Simulation summary

Formula; Symmetry; Theory; Resistivity times mean free path along worst axis [×10⁻¹⁶ Ω m²]
Mn2FeZn; P4mm; r2SCAN; 40.8
monoclinic Sc4SbTeSe2; P2/m; r2SCAN; 27.7
Sm3Mn4Sn4; Immm; r2SCAN; 43.0
tetragonal Rh2BaGeP; I4mm; r2SCAN; 36.5